TaRu3Ge2 (P4/mmm) by DFT-HSE06 → conventional cell volume 84.73 Å³, number of atoms in the cell 6
hexagonal K6MgTe4 (P6_3mc) by r²SCAN+rVV10 → cell volume V (22 atoms) 865.7 Å³
tetragonal MgLaZn2In (I-4m2) by DFT-r2SCAN → volume of the conventional unit cell 224.9 Å³, number of formula units Z 2
trigonal LiTlHfF6 (P-31c) by DFT-r2SCAN → unit cell volume 305.1 Å³, number of atoms in the cell 18
rhombohedral HfNiSi4 (R-3m) by MS0 → unit-cell volume (hexagonal axes) 275.3 Å³, number of formula units Z 3, volume per atom 15.29 Å³
orthorhombic MgFe2O3 (Immm) by DFT-r2SCAN → volume of the unit cell 114.8 Å³, number of atoms in the cell 12, volume per atom 9.566 Å³
rhombohedral Sn2GaSbS5 (R3m) by DFT (LDA) → conventional cell volume (hexagonal axes) 592.9 Å³, number of atoms in the cell 27
cubic Mg4TiN4 (P-43m) by DFT-PBE → unit cell volume 113.7 Å³, number of atoms in the cell 9, volume per atom 12.63 Å³
tetragonal MoCrB2 (I4_1md) by SevenNet-0 (machine-learned potential) → unit cell volume (Z = 4) 150.9 Å³
monoclinic NiCoTe4 (P2/m) by DFT-r2SCAN → unit-cell volume (12 atoms) 273.7 Å³
rhombohedral SmSn4Sb3Te2 (R-3m) by DFT-r2SCAN → unit cell volume (hexagonal axes, 30 atoms) 945.6 Å³
Mn6PtAl2 (P-62m) by SCAN (remark: doubtful) → cell volume (Z = 1) 104.4 Å³, volume per atom 11.60 Å³
rhombohedral ordered Ta0.6Nb0.4 (R-3m) by PET-OMat-S (machine-learned potential) → volume of the conventional unit cell (hexagonal axes) 274.2 Å³, number of atoms in the cell 15
Pb3GeSe4 (R3m) by r²SCAN+rVV10 → conventional cell volume (hexagonal axes) 678.2 Å³, number of formula units Z 3, volume per atom 28.26 Å³
half-Heusler NaCdAs by SOGGA → unit cell volume (Z = 4) 273.3 Å³, volume per atom 22.78 Å³
monoclinic CNSBr (P2_1) by r²SCAN+D4 → unit cell volume (Z = 2) 184.8 Å³